DFT results

Ni5Ir2Ga [Fmmm] / DFT (r2SCAN) / E above hull: 63 meV/atom / cohesive energy: 5.13 eV/atom / density of states at the Fermi energy: 1.03 per eV per atom / bare Sommerfeld coefficient: 19.52 mJ/(mol K²) / ρ: 12.94 g/cm3 / DFT+SOC formation energy: -0.095 eV/atom
NiPtZn [C2/m] / DFT (r2SCAN) / E above hull: 63 meV/atom / cohesive energy: 4.29 eV/atom / density of states at the Fermi energy: 0.52 per eV per atom / bare Sommerfeld coefficient: 3.66 mJ/(mol K²) / ρ: 13.55 g/cm3 / DFT+SOC formation energy: -0.344 eV/atom
V4AuGaC2 [P-6m2] / DFT (r2SCAN) / E above hull: 1 meV/atom / cohesive energy: 5.54 eV/atom / density of states at the Fermi energy: 0.47 per eV per atom / bare Sommerfeld coefficient: 8.80 mJ/(mol K²) / ρ: 8.50 g/cm3 / DFT+SOC formation energy: -0.526 eV/atom
La2SnO5 [Pnma] / DFT (r2SCAN) / heat capacity at constant volume (50 K): 33.6 J/(mol K) / heat capacity at constant volume (100 K): 79.2 J/(mol K) / heat capacity at constant volume (200 K): 137.6 J/(mol K) / heat capacity at constant volume (298 K): 164.8 J/(mol K) / heat capacity at constant volume (600 K): 189.6 J/(mol K) / heat capacity at constant volume (1000 K): 196.0 J/(mol K)
FeCo4 [C2/m] / DFT (r2SCAN) / E above hull: 24 meV/atom / cohesive energy: 4.78 eV/atom / density of states at the Fermi energy: 0.77 per eV per atom / bare Sommerfeld coefficient: 9.10 mJ/(mol K²) / ρ: 8.70 g/cm3
Ta5Rh [C2/m] / DFT (r2SCAN) / E above hull: 0.0 meV/atom / cohesive energy: 7.78 eV/atom / density of states at the Fermi energy: 0.55 per eV per atom / bare Sommerfeld coefficient: 7.80 mJ/(mol K²) / ρ: 16.22 g/cm3 / DFT+SOC formation energy: -0.250 eV/atom
PbHo5Te4 [I4/m] / r2SCAN+rVV10, harmonic, at constant volume / harmonic heat capacity CV at 298 K (r2SCAN): 244 J/(mol K)
CrIr3 [Pm-3m] / DFT (r2SCAN) / E above hull: 0.0 meV/atom / cohesive energy: 6.46 eV/atom / density of states at the Fermi energy: 0.70 per eV per atom / bare Sommerfeld coefficient: 6.64 mJ/(mol K²) / ρ: 18.93 g/cm3 / DFT+SOC formation energy: -0.252 eV/atom